## cubic SiC (F$\bar{4}$3m), interstitial Al diffusion, 3C, charge state +3
r2SCAN results
3D migration energy barrier E$_{m}$: 3.07 eV

## LiTaO3 (R3c), P migration by the interstitial mechanism, rhombohedral, charge +3
HSE06 results
migration energy barrier E$_{m}$ parallel to the (0 0 1) plane: 3.60 eV

## cubic GaAs (F$\bar{4}$3m), Ge–vacancy pair moving on the Ga sublattice, zinc-blende, charge state -2
r2SCAN results
3D migration energy barrier E$_{m}$: 2.24 eV
highest transition state energy for dopant hopping: 2.24 eV

## C (Fd-3m), Ru migration by the interstitial mechanism, diamond-cubic, charge 0, unpaired electrons: 2
r2SCAN results
remark: If the spin changes on the way, to 0 unpaired electrons, the barrier in r2SCAN could be as low as 4.01 eV; If the spin changes on the way, to 0 unpaired electrons, the barrier in HSE06 could be as low as 3.85 eV
3D migration energy barrier E$_{m}$: 4.20 eV

## BN, interstitial Cl diffusion, zinc-blende, charge state -1
HSE06 results
remark: The final single points moved r2SCAN's barrier by +0.13 eV, so it depends on the k-points, or on which electronic state a run finds; At the highest saddle the closed shell isn't the lowest electronic state; If the spin changes on the way, to 2 unpaired electrons, the barrier in r2SCAN in the smaller cell could be as low as 2.69 eV; this method missed its lab check
energy barrier for migration in three dimensions: 2.97 eV

## cubic InP (F$\bar{4}$3m), interstitial Cl diffusion, zinc-blende, charge state +1
r2SCAN results
3D migration energy barrier E$_{m}$: 1.12 eV

## Gd3Sc5O12 (Ia-3d), Gd migration by the vacancy mechanism, charge: 3, path: the easiest
r²SCAN on a learned potential's paths results
E$_{m}$: 2.71 eV

## ZnSe, interstitial Be diffusion, zinc-blende, charge state +2
RPA+ on r²SCAN's orbitals results
remark: this method missed its lab check
energy barrier for migration in three dimensions: 1.12 eV